We ran r2SCAN with HSE06 band edges on calcium-site magnesium in orthorhombic Ca2Si (site 4c at 0.15 0.25 0.58, in the growth that favours it most) and found that its ΔE_f(q = 0) with the Fermi energy at the VBM is 0.21 eV.